With r²SCAN+rVV10 with HSE06 band edges, we obtain for cubic ZnFe$_{2}$O$_{4}$(100) on cubic CrN(100) a barrier height for holes going from the film to the substrate of -1.03 eV and a barrier height for electrons going from the substrate to the film of 0.244 eV. With r²SCAN+rVV10 with HSE06 band edges, we obtain for cubic Li$_{2}$Te(111) on cubic GaAs(110), lattice match 2 a barrier height for holes going from the film to the substrate of -0.273 eV and a barrier height for electrons going from the substrate to the film of 1.34 eV. Calculations on tetragonal AgInSe$_{2}$(101) on chalcopyrite AgAlTe$_{2}$(101), lattice match 2 with r²SCAN+rVV10 (remark: not checked against measurements) yield a barrier height for holes going from the film to the substrate of -0.31 eV and a barrier height for electrons going from the substrate to the film of -1.55 eV. Calculations on tetragonal CaHCl(001) on rock-salt TbN(100) with r²SCAN+rVV10 with HSE06 band edges (remark: 4f levels left out) yield a barrier height for holes going from the film to the substrate of -3.55 eV and a barrier height for electrons going from the substrate to the film of 0.639 eV. With r²SCAN+rVV10 with HSE06 band edges, we obtain for F-43m ZnS(110) on I-42d CuAlS2(110) a barrier height for holes going from the film to the substrate of -0.65 eV. Calculations on tetragonal CuGaSe$_{2}$(101) on tetragonal AgGaS$_{2}$(101) with r²SCAN+rVV10 (remark: not checked against measurements) yield a barrier height for holes going from the film to the substrate of 0.96 eV and a barrier height for electrons going from the substrate to the film of -0.05 eV. Calculations on I-42d ZnSnAs2(110) on F-43m CuBr(110) with r²SCAN+rVV10 (remark: not checked against measurements) yield a barrier height for holes going from the film to the substrate of -0.12 eV and a barrier height for electrons going from the substrate to the film of -0.71 eV. With r²SCAN+rVV10 with HSE06 band edges, we obtain for tetragonal RbAgO(110) on cubic BeSe(100) a barrier height for holes going from the film to the substrate of -2.43 eV and a barrier height for electrons going from the substrate to the film of -2.89 eV.